Computed values

Bi₂Si₃O₉ in P6₃/m by derived from AMSET without the carriers' screening of phonons (r2SCAN's bands fitted to HSE06's, with spin-orbit coupling), and from the phonons' Boltzmann equation (r2SCAN) => peak p-type ZT at 600 K with the lattice thermal conductivity scaled from 300 K 0.074